First-principles data

Formula & Symmetry & System & Method & Result \\
\hline
trigonal InMg2Sc3(0001) & No. 164 & a half layer of Mg termination above Sc & r²SCAN & γ_avg 1.36 J/m^2; half the trace of the mean surface stress tensor (tensile positive) 0.8 N/m \\
BaCu2Si & R-3m & (10-11) surface, ending in Cu over Ba and, on the other side, ending in Si over Cu & r²SCAN & γ_avg 1.09 J/m^2; half the trace of the mean surface stress tensor (tensile positive) 0.0 N/m \\
tetragonal MgSc2Si2(110) & No. 127 & 2 Mg termination above Sc and, on the other side, Sc termination above Si & r²SCAN & γ_avg 1.60 J/m^2; half the trace of the mean surface stress tensor (tensile positive) 1.1 N/m \\
monoclinic RuMn3Sc2(20-1) & No. 12 & Sc termination above Mn and, on the other side, Mn2Ru termination above Sc & r²SCAN & γ_avg 1.87 J/m^2; half the trace of the mean surface stress tensor (tensile positive) 0.1 N/m \\
tetragonal RhLaP(001) & No. 109 & La termination above P and, on the other side, Rh termination above P & r²SCAN & γ_avg 1.47 J/m^2; half the trace of the mean surface stress tensor (tensile positive) 0.6 N/m \\
rhombohedral FeMn3Si4(10-11) & No. 146 & MnSi termination above MnSi and Fe and, on the other side, Mn termination above Si & r²SCAN & γ_avg 1.83 J/m^2; half the trace of the mean surface stress tensor (tensile positive) 1.6 N/m \\
tetragonal Al8Fe4Er(110) & No. 139 & 2 Fe termination above 2 Al and, on the other side, 2 Al termination above 2 Al and ErFe2 & r²SCAN & γ_avg 2.00 J/m^2; half the trace of the mean surface stress tensor (tensile positive) 0.9 N/m \\
V3GeN & Cmcm & (001) surface, ending in V over N and, on the other side, ending in VGe over V & r²SCAN & γ_avg 2.22 J/m^2; half the trace of the mean surface stress tensor (tensile positive) 4.1 N/m \\
MgB7 & Imma & (010) surface, ending in 2 Mg over B and, on the other side, ending in B over B and 3 B & r²SCAN & γ_avg 2.02 J/m^2; E_SS − E_V (filled surface states) 0.25 eV; E_CBM − E_SS (lowest unoccupied surface state) 0.39 eV; half the trace of the mean surface stress tensor (tensile positive) 0.7 N/m \\
cubic ZrHf3BN3(210) & No. 221 & HfN (out of Hf2BN) termination above HfZrN2 and, on the other side, HfB (out of Hf2BN) termination above HfZrN2 & r²SCAN & γ_avg 2.59 J/m^2; half the trace of the mean surface stress tensor (tensile positive) 1.7 N/m \\
cubic RhNbSb(100) & No. 216 & Rh termination above NbSb and, on the other side, NbSb termination above Rh & r²SCAN & γ_avg 1.33 J/m^2; half the trace of the mean surface stress tensor (tensile positive) -0.2 N/m \\
monoclinic RbBa2N15(10-2) & No. 13 & N termination above RbN and, on the other side, N termination above N and Ba & r²SCAN & γ_avg 0.25 J/m^2; E_SS − E_V (filled surface states) 0.21 eV; half the trace of the mean surface stress tensor (tensile positive) 0.3 N/m \\
tetragonal Al3AuLa(112) & No. 107 & Au termination above LaAl2 and, on the other side, Al termination above LaAl2 & r²SCAN & γ_avg 1.22 J/m^2; half the trace of the mean surface stress tensor (tensile positive) 1.0 N/m \\
CaNbO3 & R3c & (0001) surface, ending in Nb over 3 O and, on the other side, ending in Ca over 3 O & r²SCAN & γ_avg 1.20 J/m^2; half the trace of the mean surface stress tensor (tensile positive) -0.4 N/m \\
AgZn2AlSe4 & I-42m & (110) surface, ending in AgAlSe2 over Se and, on the other side, ending in Se over 2 Zn & r²SCAN & γ_avg 0.42 J/m^2; half the trace of the mean surface stress tensor (tensile positive) 0.5 N/m \\
tetragonal Co4Fe3Ge(101) & No. 123 & a half layer of Co termination above FeGe and, on the other side, a half layer of Co termination above 2 Fe & r²SCAN & γ_avg 2.59 J/m^2; half the trace of the mean surface stress tensor (tensile positive) 2.1 N/m \\
tetragonal TiSc4N5(101) & No. 139 & a half layer of Sc termination above N, Sc, N, Sc, N and Ti and, on the other side, a half layer of Sc termination above N, Sc, N and Ti & r²SCAN & γ_avg 2.96 J/m^2; half the trace of the mean surface stress tensor (tensile positive) -0.2 N/m \\
orthorhombic AlTi3C(001) & No. 63 & TiAl termination above Ti and, on the other side, Ti termination above C & r²SCAN & γ_avg 2.17 J/m^2; half the trace of the mean surface stress tensor (tensile positive) 2.4 N/m \\
trigonal ZnCuLaP2(10-12) & No. 156 & P termination above Zn and, on the other side, P termination above LaCu & r²SCAN & γ_avg 0.71 J/m^2; half the trace of the mean surface stress tensor (tensile positive) -0.1 N/m \\
orthorhombic Ta4ScB6(021) & No. 65 & Ta termination above Sc and, on the other side, Ta termination above B & r²SCAN & γ_avg 4.12 J/m^2; half the trace of the mean surface stress tensor (tensile positive) 2.3 N/m \\
orthorhombic Yb2Ge(100) & No. 62 & Yb termination above Yb and, on the other side, Yb termination above 2 Ge & r²SCAN & γ_avg 0.97 J/m^2; half the trace of the mean surface stress tensor (tensile positive) 1.3 N/m \\
tetragonal Pd2EuP2(001) & No. 139 & a half layer of P termination above Eu and, on the other side, a half layer of P termination above 2 Pd & r²SCAN & γ_avg 1.05 J/m^2; half the trace of the mean surface stress tensor (tensile positive) 0.9 N/m \\
Mg3RuPd2Sn3 & P-62m & (11-21) surface, ending in Ru over Sn and, on the other side, ending in 2 Pd over 2 Mg & r²SCAN & γ_avg 0.93 J/m^2; half the trace of the mean surface stress tensor (tensile positive) 1.4 N/m \\
trigonal BiSnAu4La2(0001) & No. 164 & Bi termination above Au and, on the other side, Au termination above La & r²SCAN & γ_avg 0.89 J/m^2; half the trace of the mean surface stress tensor (tensile positive) 1.4 N/m \\